First-principles data

Rb2NaSrCl5 [Cmc2_1] | r2SCAN+rVV10 | energy above hull 41 meV/atom | cohesive energy 3.69 eV/atom | density 2.82 g/cm³